We ran HSE06 on Cl substituting for S (site 1 of 3) in Li3PS4 in Pmn21 (1 in 16) (remark: doubtful: a label or description may not fit the structure that was computed) and found that its mean distance from the doped site to its nearest neighbour is 2.261 Å. We ran HSE06 on Ag substituting for V in CaV2O5 in P21/m (1 in 8) and found that its mean distance from the doped site to its nearest neighbour is 2.086 Å and its change in volume per atom is 1.840 %.